DFT results

[MACE-MPA-0 (machine-learned potential)] hexagonal SrLiSn in P6_3/mmc, no. 194: cell volume V = 347.5 Å³, number of formula units Z = 4, volume per atom = 28.96 Å³